formula, space group, system, functional, clamped-ion permittivity ε_∞ used for AMSET transport calculations
Cu2Ga2Se3S, C2, -, perturbation theory (r²SCAN), 8.9
InGa2Sb3, Cc, -, perturbation theory (r²SCAN), 15.7
ordered MgSe0.8S0.2, Cmc2_1, "temperature: 900, bands: hse06, carriers: electrons, doping: 19", perturbation theory (r²SCAN), 4.2
Ca3Ga2P4, C2/c, -, perturbation theory (r²SCAN), 8.7